{"compound": "orthorhombic GaMo₂Ti", "space_group": "Ama2, No. 40", "method": "r2SCAN meta-GGA", "number of electrons in occupied 3d states per Ti atom": 2.9, "centre of gravity of the occupied Ti 3d states with respect to the Fermi energy [eV]": -1.58, "number of electrons in occupied 4d states per Mo atom": 5.3, "centre of gravity of the occupied Mo 4d states with respect to the Fermi energy [eV]": -2.07, "number of electrons in occupied 4s states per Ga atom": 1.1, "centre of gravity of the occupied Ga 4s states with respect to the Fermi energy [eV]": -7.21}